r2SCAN+rVV10 with HSE06 band edges gives monolayer GaS on NbC(100) (remark: this method failed a lab check: a barrier's change between two contacts, against spectra) an electron Schottky barrier of 0.312 eV and a hole Schottky barrier of 2.96 eV.

r2SCAN+rVV10 with HSE06 band edges predicts that R-3m PdCoO2(01-12) on Pm-3m RbHgF3(110) (remark: this method failed a lab check: a barrier's change between two metals on one substrate) has an electron Schottky barrier of 1.20 eV and a hole Schottky barrier of 1.02 eV.

r2SCAN+rVV10 with HSE06 band edges gives the 4H-structured SiC(11−20)–Cd(0001) interface an electron Schottky barrier of 1.48 eV.

r2SCAN+rVV10 with HSE06 band edges gives a trigonal Ti2O(10-10) contact on orthorhombic SrSi6N8(100) (remark: this method failed a lab check: a barrier's change between two metals on one substrate) an electron Schottky barrier of 1.13 eV and a hole Schottky barrier of 3.31 eV.

r2SCAN+rVV10 with HSE06 band edges gives Pt3Sn(111) on La2O3(0001) (A-type sesquioxide structure) an electron Schottky barrier of 2.91 eV.

r2SCAN+rVV10 with HSE06 band edges predicts that a fcc Al(100) contact on tetragonal BiOI(001) (remark: this method failed a lab check: a barrier's change between two metals on one substrate) has an electron Schottky barrier of -0.356 eV and a hole Schottky barrier of 2.37 eV.

r2SCAN+rVV10 with HSE06 band edges gives an orthorhombic W2C(010) contact on tetragonal Ba4Sb2O(101) (remark: this method failed a lab check: a barrier's change between two metals on one substrate) an electron Schottky barrier of 0.101 eV and a hole Schottky barrier of 0.855 eV.

r2SCAN with hybrid band edges gives an a-Al0.9P0.1O1.6/4H-SiC stack (remark: a learned potential made the glass; this method failed a lab check: barrier for electrons) a CBO (Al0.9P0.1O1.6 relative to 4H-SiC) of 1.355 eV.